Computed values

Formula	Functional	Equilibrium interface separation deq [Å]
Nb (110)/CoSi (110) interface	r²SCAN+rVV10	1.74
Pb(001) on NaTaO3(120) (orthorhombic perovskite structure)	r²SCAN+rVV10	2.53
Tl (0001)/rutile-type TiO2 (110) interface	r²SCAN+rVV10	2.19
Hf (0001)/tetragonal zirconia-type HfO2 (101) interface	r²SCAN+rVV10	1.19
Mg (0001)/KMgF3 (110) interface	r²SCAN+rVV10	2.17
Cu3Au (111)/Zr-terminated SrZrO3 (101) interface	r²SCAN+rVV10	2.24
Rh (111)/Ca-terminated CaSnO3 (010) interface	r²SCAN+rVV10	2.32
Rh (111)/LaGaO3 (010) interface	r²SCAN+rVV10	1.84